First-principles data

PtSeTe [P3m1], neutral Te vacancy defect (Vac_Te) (site 4 of 4), 36 atoms per supercell, pure elements as reference
functional: r²SCAN+rVV10
formation energy: 1.7 eV

NbSi7C8 [P-4m2], neutral Nb vacancy defect (Vac_Nb), 64 atoms per supercell, pure elements as reference
functional: HSE06 hybrid DFT
remark: doubtful: it includes the strain energy of another functional's geometry
formation energy: 2.7 eV

Zr3Pt4Sb4 [I-42m], neutral Zr vacancy (site 2 of 2), 33-atom cell, from the pure elements
functional: rev-vdW-DF2
remark: doubtful: it includes the strain energy of another functional's geometry
formation energy: 4.1 eV

TiVO3 [R3c], neutral O vacancy defect (Va_O), 40 atoms per supercell, pure elements as reference
functional: DFT (PBEsol)
formation energy: 5.8 eV

SrIn2SnO6 [R3], neutral antisite In on the Sn sublattice (In_Sn), 40 atoms per supercell, pure elements as reference
functional: r2SCAN meta-GGA
formation energy: 2.3 eV

orthorhombic-I zirconium dioxide, neutral Zr vacancy defect (Vac_Zr), at the Zr-rich extreme
functional: r2SCAN meta-GGA
formation energy: 15.7 eV

RaHN [I4mm], neutral N vacancy defect (Vac_N), 24 atoms per supercell, pure elements as reference
functional: OFR2
remark: doubtful: it includes the strain energy of another functional's geometry
formation energy: 1.6 eV

La2AlSi2 [P4/mbm], neutral La vacancy defect (Vac_La), 30 atoms per supercell, pure elements as reference
functional: BEEF-vdW
remark: doubtful: it includes the strain energy of another functional's geometry
formation energy: 3.3 eV

Sc4Pt2AgCu [R-3m], neutral Pt vacancy defect (Vac_Pt), 32 atoms per supercell, pure elements as reference
functional: HSE06 hybrid DFT
remark: doubtful: it includes the strain energy of another functional's geometry
formation energy: 3.6 eV

Y5Pd2In4 [Pbam], neutral Y vacancy, site 2a at 0 0 0, Y-rich
functional: r2SCAN meta-GGA
formation energy: 1.8 eV

BaLaZnNbO6 [P1], neutral O vacancy defect (Vac_O) (site 2 of 6), 40 atoms per supercell, pure elements as reference
functional: HSE06 hybrid DFT
formation energy: 5.3 eV

SnSi8C [Cm], neutral Si vacancy (site 7 of 8), 30-atom cell, from the pure elements
functional: BLYP
remark: doubtful: it includes the strain energy of another functional's geometry
formation energy: 0.8 eV